First-principles data

With r2SCAN+rVV10, we obtain for triclinic C22H18Cl2N2Pd (space group P-1) a heat of formation of -0.06 eV atom⁻¹.
With DFT-r2SCAN, we obtain for monoclinic TlLaC2O6 (space group C2/c) a heat of formation of -2.08 eV atom⁻¹.